rhombohedral AlRhF6 in R-3, #148, electrons as charge carriers; r2SCAN + SOC (remark: The electrons are so heavy that they may hop rather than move in bands, which the calculation assumes); Seebeck coefficient at 900 K (doping 1e+18 per cm³): -875 μV/K; Seebeck coefficient at 900 K (doping 1e+19 per cm³): -676 μV/K; Seebeck coefficient at 900 K (doping 1e+20 per cm³): -478 μV/K; Seebeck coefficient at 900 K (doping 1e+21 per cm³): -278 μV/K
orthorhombic NbNiTe5 in Cmcm, #63, valence-band holes; r2SCAN + SOC (remark: The undoped crystal's own electrons and holes change the coefficient by 10 μV/K or more up to 10²¹ per cm³ at 300 K, up to 10²¹ at 600 K and up to 10²¹ at 900 K, and the second set's often at heavier doping and lower temperature too. Those values, of which some even have their sign reversed, hang on the overlap, and on giving electrons and holes the same relaxation time. r2SCAN can close a real gap. HSE06 gives these bands no gap); Seebeck coefficient at 900 K (doping 1e+18 per cm³): -2 μV/K; Seebeck coefficient at 900 K (doping 1e+19 per cm³): -2 μV/K; Seebeck coefficient at 900 K (doping 1e+20 per cm³): -2 μV/K; Seebeck coefficient at 900 K (doping 1e+21 per cm³): 0 μV/K
tetragonal In2GeTe4 in I-42m, #121, electrons as charge carriers; r2SCAN + SOC (remark: The undoped crystal's own electrons and holes change the coefficient by 10 μV/K or more up to 10¹⁹ per cm³ at 300 K, up to 10²⁰ at 600 K and up to 10²⁰ at 900 K, and the second set's often at heavier doping and lower temperature too. Those values hang on the gap, and on giving electrons and holes the same relaxation time. r2SCAN usually makes a gap too narrow. HSE06 gives these bands a gap of 0.29 eV); Seebeck coefficient at 900 K (doping 1e+18 per cm³): -38 μV/K; Seebeck coefficient at 900 K (doping 1e+19 per cm³): -48 μV/K; Seebeck coefficient at 900 K (doping 1e+20 per cm³): -110 μV/K; Seebeck coefficient at 900 K (doping 1e+21 per cm³): -64 μV/K
SrSnOTe in Pnma, electrons; HSE06 + SOC; Seebeck coefficient at 900 K (doping 1e+18 per cm³): -724 μV/K; Seebeck coefficient at 900 K (doping 1e+19 per cm³): -526 μV/K; Seebeck coefficient at 900 K (doping 1e+20 per cm³): -330 μV/K; Seebeck coefficient at 900 K (doping 1e+21 per cm³): -146 μV/K
Sb4SiTe7 in P-3m1, electrons; HSE06 + SOC; Seebeck coefficient at 900 K (doping 1e+20 per cm³): -156 μV/K; Seebeck coefficient at 900 K (doping 1e+21 per cm³): -99 μV/K
Li2CdSiO4 in Pmn21, holes; HSE06 + SOC; Seebeck coefficient at 900 K (doping 1e+18 per cm³): 842 μV/K; Seebeck coefficient at 900 K (doping 1e+19 per cm³): 644 μV/K; Seebeck coefficient at 900 K (doping 1e+20 per cm³): 446 μV/K; Seebeck coefficient at 900 K (doping 1e+21 per cm³): 248 μV/K
HfS3 in P21/m, holes; HSE06 + SOC; Seebeck coefficient at 900 K (doping 1e+18 per cm³): 742 μV/K; Seebeck coefficient at 900 K (doping 1e+19 per cm³): 544 μV/K; Seebeck coefficient at 900 K (doping 1e+20 per cm³): 347 μV/K; Seebeck coefficient at 900 K (doping 1e+21 per cm³): 163 μV/K
monoclinic LiCaMgSiN3 in C2/m, #12, valence-band holes; r2SCAN + SOC; Seebeck coefficient at 900 K (doping 1e+18 per cm³): 712 μV/K; Seebeck coefficient at 900 K (doping 1e+19 per cm³): 514 μV/K; Seebeck coefficient at 900 K (doping 1e+20 per cm³): 319 μV/K; Seebeck coefficient at 900 K (doping 1e+21 per cm³): 143 μV/K
orthorhombic ZnBeTe2 in Pmn21, #31, valence-band holes; r2SCAN + SOC; Seebeck coefficient at 900 K (doping 1e+18 per cm³): 602 μV/K; Seebeck coefficient at 900 K (doping 1e+19 per cm³): 406 μV/K; Seebeck coefficient at 900 K (doping 1e+20 per cm³): 220 μV/K; Seebeck coefficient at 900 K (doping 1e+21 per cm³): 77 μV/K
cubic ordered AlSb0.75As0.25 in P-43m, #215, valence-band holes; r2SCAN + SOC (remark: The undoped crystal's own electrons and holes change the coefficient by 10 μV/K or more up to 10¹⁸ per cm³ at 900 K, and the second set's often at heavier doping and lower temperature too. Those values hang on the gap, and on giving electrons and holes the same relaxation time. r2SCAN usually makes a gap too narrow. HSE06 gives these bands a gap of 1.23 eV); Seebeck coefficient at 900 K (doping 1e+18 per cm³): 599 μV/K; Seebeck coefficient at 900 K (doping 1e+19 per cm³): 417 μV/K; Seebeck coefficient at 900 K (doping 1e+20 per cm³): 231 μV/K; Seebeck coefficient at 900 K (doping 1e+21 per cm³): 99 μV/K
B1 YN, electrons as charge carriers; HSE06 + SOC; Seebeck coefficient at 900 K (doping 1e+18 per cm³): -577 μV/K; Seebeck coefficient at 900 K (doping 1e+19 per cm³): -389 μV/K; Seebeck coefficient at 900 K (doping 1e+20 per cm³): -201 μV/K; Seebeck coefficient at 900 K (doping 1e+21 per cm³): -65 μV/K
tetragonal CaWO4 in I41/a, #88, electrons as charge carriers; HSE06 + SOC; Seebeck coefficient at 900 K (doping 1e+18 per cm³): -810 μV/K; Seebeck coefficient at 900 K (doping 1e+19 per cm³): -612 μV/K; Seebeck coefficient at 900 K (doping 1e+20 per cm³): -414 μV/K; Seebeck coefficient at 900 K (doping 1e+21 per cm³): -221 μV/K